DFT results

- BaAu2GeSe4 (space group I222): r²SCAN+rVV10 lowest zone-center optical phonon frequency 28 1/cm, highest optical phonon frequency for q → 0 including the nonanalytic term 280 1/cm, largest eigenvalue of the static dielectric tensor 15.2